Computed values

According to DFT (r2SCAN), Ir6MoTa in P4/mmm has a bare conduction-electron plasma energy Ep of 5.52 eV, a solar absorptance at zero transmittance of 36 %, a daylight transmission at 10 nm thickness of 9 %, a hyperbolic window width of 0.00 eV and a mean imaginary part of the interband dielectric function from 800 to 2500 nm of 44. At the r²SCAN + SOC level, Cr2GaV in Ama2 shows an orbital magnetic moment of vanadium with spins along c of -0.021 Bohr magnetons. At the r²SCAN+rVV10 level, the (110) surface of Au3InBi2 in Cmcm shows a surface formation energy of 0.8 J/m^2. According to DFT (r2SCAN), the (211) surface plane of Cu3Po4Ta in P-43m has a surface formation energy of 0.4 J/m^2. According to r²SCAN+rVV10, KMnTe3V in P21/m has a hole effective mass along b of 0.22 mₑ and a hole effective mass mh* at 15° from the (001) normal of 47 mₑ. At the r²SCAN+rVV10 level, RuO2 (100)/ε-GaSe (0001), fit 2 (remark: this method failed a lab check: work of separation) shows a work of separation per unit area of 0.359 J/m^2. According to DFT (r2SCAN), MgPd3As2 in C2/m has a volume per atom of 17 Å³ per atom. According to DFT (r2SCAN), GaMg6Sn in P4/mmm has a ΔEf of -0.1 eV atom⁻¹. At the DFT (r2SCAN) level, GaN (000-1) contacted by RhPb2 shows an interface energy per unit area of 1.61 J/m^2. According to rev-vdW-DF2, ordered In2Sb0.5As2.5 in Imm2 (remark: doubtful: the gap is so narrow that the bands may be crossed or inverted) has a calculated minimum direct band gap of 0.372 eV. According to DFT (r2SCAN), Zr2As in P-62m has a crystal density of 7.162 g/cm^3, a nearest-neighbor distance averaged over all atoms of 2.787 Å, an a-axis length of 7.337 Å, a unit-cell edge length c of 3.840 Å and a first-shell ⟨d⟩ at the Zr site of 3.072 Å. According to r²SCAN+rVV10, In2Te8Zn5 in C2 has a crystal density of 5.70 g/cm^3, a formation energy ΔEcp relative to the most competing phases of 15 meV per atom and a cohesive energy of 2.74 eV atom⁻¹. At the hybrid DFT (HSE06) level, interstitial Bi in Bi2O6S in C2/c shows a (+3/+1) CTL above the VBM of 2.01 eV, a (+3/+1) CTL below the CBM of 2.02 eV and a (+1/-1) CTL above the VBM of 3.14 eV. At the hybrid DFT (HSE06) level, CaF8GdLi2 in I-4 shows a calculated band gap in one spin channel of 10.50 eV. At the DFT (r2SCAN) level, Nb3Sb2Te5 in I-43m shows a NLO coefficient d_powder of 9.57 pm/V, a maximum SHG coefficient d for parallel pump and harmonic polarizations of 13.1 pm/V, a refractive index of 4.648 and a Miller's ratio of 0.001 pm/V. At the hybrid DFT (HSE06) level, Cs2O12RhU3 in R-3m shows a largest sphere-integrated Rh moment magnitude of 0.57 Bohr magnetons. According to r²SCAN with HSE06 band edges, Cu on Dy's site in Dy3CuGeSe7 in P63 (in the growth that favours it most) has a formation energy for EF in the middle of the band gap of 1.39 eV. According to DFT (r2SCAN), Cr4GaNiSe8 in F-43m has a maximum local spin magnetic moment μ_spin within a sphere of 2.89 Bohr magnetons. At the DFT (r2SCAN) level, NiSiSr in P21/c shows an electric field gradient Vzz at Sr of -2.94 ×10²¹ V/m², an EFG asymmetry (Sr) of 0.14, an abs(CQ) for Sr of 21.7 MHz, a highest zero-field quadrupole resonance frequency of the Sr nuclei of 3.60 MHz, an electric field gradient Vzz at Ni of -2.25 ×10²¹ V/m² and an EFG asymmetry (Ni) of 0.55. According to hybrid DFT (HSE06), HfMnPtRh in F-43m has a lowest q = 0 optical phonon frequency ν_opt (minus sign if imaginary) of 127.5 cm^-1. According to optB86b-vdW, Al3CsLiSbTe4 in Pmm2 has a crystal density of 4.38 g/cm^3 and a formation energy ΔEcp relative to the most competing phases of 31 meV per atom. According to r²SCAN+rVV10, TlIBr2 in R-3m has an electric field gradient Vzz at Tl of 1.80 ×10²¹ V/m², an EFG asymmetry (Tl) of 0.00, an electric field gradient Vzz at I of 180 ×10²¹ V/m², an EFG asymmetry (I) of 0.00, an abs(CQ) for I of 2987 MHz and a highest zero-field quadrupole resonance frequency of the I nuclei of 896 MHz. According to r²SCAN+U, NiScGaO4 in Imma (at 600 K) has a third-order force as a percentage of the second-order force for classical thermal displacements of 24, a four-phonon scattering as a percentage of all scattering of heat-carrying phonons of 8 and a coherence contribution to lattice thermal conductivity in percent of 5. According to r²SCAN+rVV10, C3H11Br3InNSi in P21/c has a calculated band gap of 3.9 eV. According to DFT (r2SCAN), FeIrRh6 in Fm-3m has a perceptual lightness L* of 91, a CIE 1976 a* coordinate of 0.00, a b* coordinate in CIELAB colour space of 1 and a CIE 1976 a,b chroma of 1. According to hybrid DFT (HSE06), the (100) surface plane of In3NP2 in Imm2 (slab thickness = 7.9 Å) (remark: doubtful: it includes the strain energy of another functional's geometry) has a surface formation energy of 0.7 J/m^2. According to DFT (PBEsol), Ga2Ir3Sr in P6/mmm has a volume per atom of 17 Å³ per atom. According to DFT (r2SCAN), C3CrMoY2 in Cm (remark: metallic, and in good metals electrons carry most of the heat) has a ratio of bulk to shear moduli (K/G) of 2.00, a longitudinal wave velocity of 6.46 km s⁻¹, a vt of 3.54 km s⁻¹, a mean sound speed of 3.95 km s⁻¹, a Debye temperature of 485 K and a minimum lattice thermal conductivity of 1.3 W/(m·K). At the MACE-MPA-0 (machine-learned potential) level, Cd2GeLa2 in Cmcm shows a volume per atom of 29 Å³ per atom. At the DFT (r2SCAN) level, SmRu2Ge2 in I4/mmm shows an absorption cross section per particle volume (C_abs/V) for a small sphere immersed in water, 400 to 700 nm of 17 μm²/μm³ and an absorption cross section per particle volume (C_abs/V) for a small sphere immersed in water, 700 to 1350 nm of 8.0 μm²/μm³. According to vdW-DF3-opt2, Bi2Ge2S5 in P-3m1 has an exfoliation energy of 19.2 meV Å⁻², a monolayer ionization potential of 6.06 eV, a net magnetic moment per unit area of a freestanding monolayer of 0 μB per nm², a calculated minimum vertical gap of the isolated monolayer minus its band gap of 0.11 eV and a calculated band gap increase from bulk to freestanding monolayer of 0.21 eV. According to DFT (r2SCAN), Ag2Al10La in Fmmm has an absorption cross section per particle volume (C_abs/V) for a small sphere immersed in water, 400 to 700 nm of 8.4 μm²/μm³ and an absorption cross section per particle volume (C_abs/V) for a small sphere immersed in water, 700 to 1350 nm of 1.9 μm²/μm³.